First-principles data

According to PBEsol+DMFT, Ti3Ge [Pm-3m, #221] has a Sommerfeld constant of 14.460 mJ/(mol K²).
At the PET-OMAD-S (machine-learned potential) level, CaMg5N2Bi2 [I4/mmm, #139] shows an αV/3 (300 K) of 16.98 ppm/°C, a Grüneisen parameter at 300 K of 1.773, a CP(T = 300 K) of 228.0 J/(mol K) and a S(298.15 K) of 281.9 J/(mol K).
At the r²SCAN level, Al2O3 [Pna21] shows a constant-volume heat capacity at 50 K of 3.0 J/(mol K), a constant-volume heat capacity at 100 K of 17.0 J/(mol K), a constant-volume heat capacity at 200 K of 53.5 J/(mol K), a constant-volume heat capacity at 298 K of 79.0 J/(mol K), a constant-volume heat capacity at 600 K of 109.5 J/(mol K) and a constant-volume heat capacity at 1000 K of 119.0 J/(mol K). When it is measured, the heat capacity is 80.7 J/(mol K) (κ, 298 K).
At the PBEsol+DMFT level, CsCl-type cobalt monosilicide (CoSi) [Pm-3m, #221] (-4.5% biaxial strain in the (001) plane) (remark: doubtful: differences from other cells or methods may come from unequal k-meshes, smearings or other settings) shows a Sommerfeld constant of 8.982 mJ/(mol K²). Experiment gives unstrained CoSi (P213) a Sommerfeld coefficient of 1.3 mJ/(mol K²).
At the r2SCAN+rVV10 level, BaSb2 [P21/m] shows a convex hull distance ΔE_hull of 0.0 meV per atom, a cohesion energy of 3.51 eV atom⁻¹, a DOS at the Fermi level of 0.08 per eV per atom, an unenhanced Sommerfeld coefficient γ of 0.57 mJ/(mol K²), a mass density of 5.97 g/cm^3 and a formation energy with SOC of -0.907 eV atom⁻¹.
At the PBEsol+DMFT level, Hf2Ti2O [P4/mmm] (on the lattice of Hf2Zr2O) shows a Sommerfeld constant of 11.150 mJ/(mol K²).
According to r2SCAN+U, quasi-harmonic to first order, at constant pressure, with the electrons' part, if any, Pt2TiO6 [P42/mnm] has a r2SCAN+U isobaric heat capacity at 300 K of 161.1 J/(mol K).
According to PBEsol+DMFT, Ni4Pt4Cu [I4/mmm, #139] has a Sommerfeld constant of 75.843 mJ/(mol K²).
According to PBEsol+DMFT, VNi7 [Fm-3m, #225] has a Sommerfeld constant of 53.136 mJ/(mol K²).
At the r²SCAN level, Au3GeBi [Imma] shows a convex hull distance ΔE_hull of 77 meV per atom, a cohesion energy of 3.21 eV atom⁻¹, a DOS at the Fermi level of 0.32 per eV per atom, an unenhanced Sommerfeld coefficient γ of 3.70 mJ/(mol K²), a mass density of 13.28 g/cm^3 and a formation energy with SOC of 0.082 eV atom⁻¹.
At the PBEsol+DMFT at 600 K with a fixed double counting level, D022 TaAl3 [I4/mmm] shows a smaller of the magnetic-ion shares of the valence and conduction band edge states in DMFT, taken as 0 when no gap exists or a wide band sets it of 0.00 % and an electronic heat capacity coefficient by DMFT of 1.868 mJ/(mol K²).
At the r²SCAN level, Cr2NiPt9 [P4/mmm, #123] shows a convex hull distance ΔE_hull of 6 meV per atom, a cohesion energy of 5.48 eV atom⁻¹, a DOS at the Fermi level of 1.24 per eV per atom, an unenhanced Sommerfeld coefficient γ of 35.2 mJ/(mol K²), a mass density of 18.1 g/cm^3 and a formation energy with SOC of -0.241 eV atom⁻¹.
At the r2SCAN, harmonic, at constant volume level, potassium aurate (KAuO2) [Pmmm, #47] shows a Cv (r2SCAN, harmonic, T = 298 K) of 82.0 J/(mol K).
According to r²SCAN, MnAgAu2 [Fm-3m, #225] has a convex hull distance ΔE_hull of 58 meV per atom, a cohesion energy of 3.41 eV atom⁻¹, a DOS at the Fermi level of 0.30 per eV per atom, an unenhanced Sommerfeld coefficient γ of 2.80 mJ/(mol K²), a mass density of 13.54 g/cm^3 and a formation energy with SOC of -0.175 eV atom⁻¹.
According to r²SCAN, La2GdO3 [P-3m1, #164] has a convex hull distance ΔE_hull of 41 meV per atom, a cohesion energy of 6.44 eV atom⁻¹, a DOS at the Fermi level of 0.48 per eV per atom, an unenhanced Sommerfeld coefficient γ of 6.78 mJ/(mol K²) and a mass density of 8.25 g/cm^3.
According to PET-MAD, harmonic, at constant volume, on a structure that the potential relaxed and DFT didn't, Au3SbSe4 [P-1, #2] has a harmonic vibrational heat capacity at T = 298 K using a machine-learning force field (MLFF) of 192.0 J/(mol K).
According to r2SCAN+U, ordered Ba0.5Ca0.5CoF4 [P-1, #2] has a vibrational entropy at 50 K of 15.0 J/(mol K), a vibrational entropy at 100 K of 48.0 J/(mol K), a vibrational entropy at 200 K of 112.8 J/(mol K), a vibrational entropy at 298 K of 162.0 J/(mol K), a vibrational entropy at 600 K of 259.8 J/(mol K) and a vibrational entropy at 1000 K of 334.8 J/(mol K).
At the r²SCAN level, YbNi5Si3 [Pnma, #62] shows a convex hull distance ΔE_hull of 0.0 meV per atom, a cohesion energy of 5.03 eV atom⁻¹, a DOS at the Fermi level of 0.80 per eV per atom, an unenhanced Sommerfeld coefficient γ of 16.92 mJ/(mol K²), a mass density of 8.02 g/cm^3 and a formation energy with SOC of -0.674 eV atom⁻¹.
According to r2SCAN+rVV10, CuBrCl3 [P-1, #2] has a convex hull distance ΔE_hull of 75 meV per atom, a cohesion energy of 2.37 eV atom⁻¹, a DOS at the Fermi level of 0.09 per eV per atom, an unenhanced Sommerfeld coefficient γ of 1.10 mJ/(mol K²) and a mass density of 3.42 g/cm^3.
According to r²SCAN, La8CoNiPt2 [P2/m, #10] has a convex hull distance ΔE_hull of 99 meV per atom, a cohesion energy of 4.79 eV atom⁻¹, a DOS at the Fermi level of 0.77 per eV per atom, an unenhanced Sommerfeld coefficient γ of 21.8 mJ/(mol K²), a mass density of 7.08 g/cm^3 and a formation energy with SOC of -0.429 eV atom⁻¹.
According to PBEsol+DMFT, TaNi [P4/nmm, #129] (+1.5% biaxial strain in the (001) plane) has a Sommerfeld constant of 2.878 mJ/(mol K²).
According to r²SCAN, TaNbSn4 [I4/mcm] has a convex hull distance ΔE_hull of 98 meV per atom, a cohesion energy of 4.55 eV atom⁻¹, a DOS at the Fermi level of 0.43 per eV per atom, an unenhanced Sommerfeld coefficient γ of 6.00 mJ/(mol K²), a mass density of 9.15 g/cm^3 and a formation energy with SOC of 0.020 eV atom⁻¹.
At the r²SCAN level, YRu6As4 [P-6m2, #187] shows a convex hull distance ΔE_hull of 19 meV per atom, a cohesion energy of 5.35 eV atom⁻¹, a DOS at the Fermi level of 0.43 per eV per atom, an unenhanced Sommerfeld coefficient γ of 11.2 mJ/(mol K²) and a mass density of 9.81 g/cm^3.
At the r²SCAN level, Ta2Si [Pnma] shows a convex hull distance ΔE_hull of 29 meV per atom, a cohesion energy of 7.44 eV atom⁻¹, a DOS at the Fermi level of 0.31 per eV per atom, an unenhanced Sommerfeld coefficient γ of 2.19 mJ/(mol K²), a mass density of 13.3 g/cm^3 and a formation energy with SOC of -0.594 eV atom⁻¹. When Ta2Si (I4/mcm) is measured, the formation enthalpy is -30.7 kcal/mol (298 K). When Ta2Si (tetragonal, I4/mcm) is measured, the density is 13.54 g/cm³ (X-ray density).
According to r2SCAN, harmonic, wolframite-type scandium niobate (ScNbO4) has a high-to-low edge ratio of the lowest-lying vibrational band gap at the r2SCAN level (1 if no gap opens) of 1, a zero-point energy (ZPE) calculated with r2SCAN of 70.6 meV per atom and a DFT (r2SCAN) vibrational entropy at T = 298 K of 103.2 J/(mol K).
At the r²SCAN level, Ca2CoGa4Ge2 [I4/mmm, #139] shows a convex hull distance ΔE_hull of 36 meV per atom, a cohesion energy of 3.56 eV atom⁻¹, a DOS at the Fermi level of 0.23 per eV per atom, an unenhanced Sommerfeld coefficient γ of 4.86 mJ/(mol K²) and a mass density of 5.49 g/cm^3.
According to r2SCAN+rVV10, harmonic, at constant volume, TlPa3O8 [R-3m, #166] has a Cv (r2SCAN, harmonic, T = 298 K) of 245 J/(mol K).
According to PET-MAD, harmonic, at constant volume, on a structure that the potential relaxed and DFT didn't, Sr2ZnO2(SeO4) [P21, #4] has a harmonic vibrational heat capacity at T = 298 K using a machine-learning force field (MLFF) of 196 J/(mol K).
At the r²SCAN level, Sc2GaB2 [Cmmm, #65] shows a convex hull distance ΔE_hull of 85 meV per atom, a cohesion energy of 5.39 eV atom⁻¹, a DOS at the Fermi level of 0.28 per eV per atom, an unenhanced Sommerfeld coefficient γ of 3.30 mJ/(mol K²) and a mass density of 4.53 g/cm^3.
According to r²SCAN, scheelite-type lithium scandium tetrafluoride (LiScF4) has a constant-volume heat capacity at 50 K of 12.6 J/(mol K), a constant-volume heat capacity at 100 K of 45.0 J/(mol K), a constant-volume heat capacity at 200 K of 97.2 J/(mol K), a constant-volume heat capacity at 298 K of 120.6 J/(mol K), a constant-volume heat capacity at 600 K of 141.6 J/(mol K) and a constant-volume heat capacity at 1000 K of 146.4 J/(mol K).
According to PBEsol+DMFT, CaRhC [P42/mmc, #131] has a Sommerfeld constant of 4.587 mJ/(mol K²).
According to r2SCAN+U+rVV10, Fr3Mn2I8 [R-3m] has a convex hull distance ΔE_hull of 78 meV per atom, a DOS at the Fermi level of 0.54 per eV per atom, an unenhanced Sommerfeld coefficient γ of 16.5 mJ/(mol K²), a mass density of 4.86 g/cm^3 and a formation energy with SOC of -1.149 eV atom⁻¹.